Simulation summary

LDA gives RhCs₄O₄ (C2/m) (remark: another spin order may be lower) a total spin moment per formula unit of 2.91 μB.

r²SCAN gives PtGd₂Ge₂ (C2/m) (remark: the magnetic order is undecided) a total spin moment per formula unit of 0.00 μB.

r²SCAN predicts that Rh₄FeHfMg₂ (P4/mmm) has a total spin moment per formula unit of 4.28 μB.

r²SCAN predicts that Ti₃Se₄ (C2/m) (remark: other calculations of this phase find no net moment) has a total spin moment per formula unit of 3.63 μB.